DFT results

Compound	Theory	Remark	Result
Fm3̄m Al(111) on a Cmc2₁ Si₂N₂O(010) substrate, fit 3	r2SCAN+rVV10	this method failed a lab check: work of separation	work of separation per unit area 1.69 J/m^2
Fm3̄m PbF₂(111) on a R3̄c Al₂O₃(0001) substrate	r2SCAN+rVV10	-	work of separation per unit area 1.46 J/m^2; shortest interatomic distance across the interface 1.79 Å; dipole potential step across the interface -0.204 eV
F4̄3m InP(110) on a R3̄m BaTiF₆(011̄2) substrate	r2SCAN+rVV10	-	work of separation per unit area 0.374 J/m^2; shortest interatomic distance across the interface 2.27 Å; dipole potential step across the interface 0.617 eV
Im-3m Ta(110) on R-3c AlF3(01-12)	r2SCAN+rVV10	this method failed a lab check: work of separation	work of separation per unit area 0.984 J/m^2
P3̄c1 Mg₄Ta₂O₉(0001) on a P6₃/mmc WSe₂(0001) substrate	r2SCAN+rVV10	-	work of separation per unit area 0.430 J/m^2; shortest interatomic distance across the interface 2.82 Å; dipole potential step across the interface 0.00362 eV
Fm3̄m Co₂MnSn(100) on a Pm3̄m Ti₃AlN(100) substrate	r2SCAN+rVV10	-	work of separation per unit area 6.08 J/m^2; shortest interatomic distance across the interface 2.44 Å; contact potential Vc 0.184 eV
I4₁/amd WB(001) on a Pm3̄m AuZn(100) substrate	r2SCAN+rVV10	-	work of separation per unit area 3.13 J/m^2; shortest interatomic distance across the interface 2.37 Å; contact potential Vc 0.812 eV
P4₂/nmc HfO₂(001) on a R3̄m Sr₃V₂O₈(011̄2) substrate	r2SCAN+rVV10	-	work of separation per unit area 0.951 J/m^2; shortest interatomic distance across the interface 2.18 Å; dipole potential step across the interface 1.88 eV